Simulation summary

BaSrRu2O6 (Imm2) by PBEsol (remark: another spin order may be lower) -> total spin moment 3.45 μB/formula unit
CoRu5Ni6Cu3 (P31m) by PBEsol (remark: another spin order may be lower) -> net magnetic moment 1.44 μB/formula unit
NiAuTe (Cc) by r2SCAN+rVV10 -> magnetic moment per formula unit 0.00 μB
LiYMgB2N4 (P2/m) by r²SCAN -> total spin moment 0.00 μB per formula unit